{"formula": "RhAsO4", "sg": "Cmmm", "xc": "r2SCAN", "per-atom electron population of the occupied O(2p) states": 4.8, "occupied O 2p band centre relative to EF [eV]": -5.16}
{"formula": "IrSbTe", "sg": "P2_13", "case": "F substitutional on Te (F_Te), at the chemical potential limit most favorable to the defect", "xc": "r2SCAN with HSE06 band edges", "remark": "further charges may be stable", "formation energy with the Fermi level at midgap [eV]": 2.13}
{"formula": "Ba2LaNbO6", "sg": "C2/m", "case": "conduction-band electrons", "xc": "r2SCAN + SOC", "600 K Seebeck coefficient when doped to 1e+18 carriers per cubic centimeter [μV K⁻¹]": -686, "600 K Seebeck coefficient when doped to 1e+19 carriers per cubic centimeter [μV K⁻¹]": -489, "600 K Seebeck coefficient when doped to 1e+20 carriers per cubic centimeter [μV K⁻¹]": -298, "600 K Seebeck coefficient when doped to 1e+21 carriers per cubic centimeter [μV K⁻¹]": -137}
{"formula": "Zn2SiGeSe6", "sg": "R3", "case": "ε_[0001] = +0.75%, uniaxial", "xc": "HSE06+D3(BJ)", "wavenumber of the lowest-lying optical phonon at the Brillouin zone centre (negative if imaginary) [cm^-1]": 45.90}